[HSE06 hybrid DFT] TaSe2 in Fmm2: largest sphere-integrated Ta moment magnitude = 0.45 μB